First-principles data

When betaII-lithium cobalt silicate is calculated with r2SCAN+U, the effective hole mass parallel to a is 8.5 m_e and the c-axis hole effective mass is 14 m_e. When In4Ga2Te3Se3 (P3m1) (+2.4% biaxial strain in the (0001) plane, other dimensions held) is calculated with PET-MAD-S 1.6+D3(BJ) (machine-learned potential), the strain energy E_s is 9.163 meV atom⁻¹ and the half-trace of the in-plane stress tensor (compression negative) is 1.901 GPa. We ran r2SCAN on Ba3O9Sb2Sr (P-1) and found that its ∂E_g/∂p is 73.4 meV/GPa, its computed derivative of the band gap with respect to ln V is -6.90 eV, its computed direct-gap volume deformation potential a_V is -6.56 eV and its bulk modulus B is 94.1 GPa. When CrCuIn2Rh4 (P4/mmm) is calculated with r2SCAN, the electronic density of states at the Fermi level N(E_F) is 0.53 per eV per atom. We ran r2SCAN on Ti4SnC2P (P-6m2) and found that its volume-normalised absorption cross-section of a small spherical particle in water over 400–700 nm is 13 μm²/μm³ and its volume-normalised absorption cross-section of a small spherical particle in water over 700–1350 nm is 4.4 μm²/μm³. We ran LDA on Cu3Rh2 (R-3m) (same cell size and shape as Au2Cu3) and found that its magnetic moment is 0.34 μB per atom. We ran r2SCAN on Au3Cu (I4/mmm) and found that its Cu 3d contribution to N(E_F) in states per eV per Cu atom is 0.097 and its Au 5d contribution to N(E_F) in states per eV per Au atom is 0.080. When P-6m2 TaN(10-10) grown on F-43m ZnTe(110) is calculated with r2SCAN+rVV10 (remark: this method failed a lab check: work of separation), the work of separation is 0.440 J/m2.